Calculated properties

Compound  Space group  Method  Mean surface energy of the equilibrium shape [J/m²]  Share of the equilibrium shape on its main form of face [%]  Flatness of the equilibrium shape  Elongation of the equilibrium shape  Sphericity of the equilibrium shape  Formation energy of a 5 nm particle [eV per atom]
Sc₇B₂N₅H₂  #156  r2SCAN  1.15  52  2.39  1  0.75  -1.497